Calculated properties

| crystal | space group | functional | remark | result |
|---|---|---|---|---|
| Li2Ba2AsBi | Amm2, no. 38 | HSE06 | - | volume of the unit cell (Z = 8) 1448 Å³ |
| CaZrPt2 | P4/mmm | MS0 | - | unit-cell volume (Z = 1) 80.86 Å³; volume per atom 20.22 Å³ |
| Pd2B | Pnnm, no. 58 | HSE06 | - | conventional cell volume 75.33 Å³; number of atoms in the cell 6; volume per atom 12.56 Å³ |
| zinc-blende CdS | F-43m | PBE | - | cell volume V 209.2 Å³; number of atoms in the cell 8 |
| InSbTe3 | Cm, no. 8 | LDA | - | unit cell volume 307.3 Å³; number of atoms in the cell 10 |
| Y3TmTl4S8 | R-3m, no. 166 | r2SCAN+rVV10 | - | unit cell volume (hexagonal axes) 1226 Å³; number of atoms in the cell 48 |
| Ca8SrBa6 | R-3, no. 148 | r2SCAN | - | unit cell volume (hexagonal axes, Z = 3) 2372 Å³; volume per atom 52.72 Å³ |
| HgMn3Se3Te | P3m1 | r2SCAN | not the ground state | cell volume 224.7 Å³; number of atoms in the cell 8; volume per atom 28.09 Å³ |
| Cr3CNCl2 | R3m, no. 160 | r2SCAN+rVV10 | - | conventional cell volume (hexagonal axes, Z = 3) 270.9 Å³ |
| C9H13Cl2N3O | P-1, no. 2 | r2SCAN+rVV10 | - | unit cell volume (Z = 2) 530.3 Å³ |
| Na2AuAs | Cmcm | r2SCAN+rVV10 | - | unit cell volume (16 atoms) 351.5 Å³ |
| Mn2O5 | Cmmm, no. 65 | r2SCAN+U | - | unit cell volume 158.1 Å³; number of formula units Z 2; volume per atom 11.29 Å³ |
| Sr2CaI6 | P-62m | r2SCAN+D3(BJ)-ATM | - | cell volume (Z = 1) 327.1 Å³ |
| Cr2Y2CSi2 | C2/m, no. 12 | PBEsol | - | unit cell volume 217.1 Å³; number of formula units Z 2; volume per atom 15.51 Å³ |
| Ca2N | P-3m1 | PBEsol | - | unit cell volume 69.84 Å³; number of atoms in the cell 3 |
| KN3 | P4/mmm, no. 123 | HSE06 | - | conventional cell volume (4 atoms) 71.43 Å³ |
| full-Heusler MnPd2Ge | - | r2SCAN | - | conventional cell volume 236.8 Å³; number of atoms in the cell 16; volume per atom 14.80 Å³ |
| Pt | I4/mmm, no. 139 | MS-B86bl | - | cell volume (2 atoms) 30.20 Å³ |
| Fe3Bi2O7 | P21, no. 4 | r2SCAN+rVV10 | - | unit cell volume (Z = 2) 325.2 Å³ |
| Ga2In2P3Sb | Cm, no. 8 | PBE | - | cell volume V 410.0 Å³; number of atoms in the cell 16 |
| ZnAu2Sr | R-3m, no. 166 | PBEsol | - | unit cell volume (hexagonal axes) 273.5 Å³; number of formula units Z 3 |
| ordered InP0.5As0.5 | P3m1, no. 156 | PET-OMAD-S+D3(BJ) (machine-learned potential) | - | cell volume (4 atoms) 103.9 Å³ |
| Cs2AgMoF6 | Fm-3m | r2SCAN+U | - | volume of the unit cell 733.6 Å³; number of atoms in the cell 40; volume per atom 18.34 Å³ |
| SnWSe4 | P2/m | rev-vdW-DF2 | - | cell volume (6 atoms) 143.8 Å³ |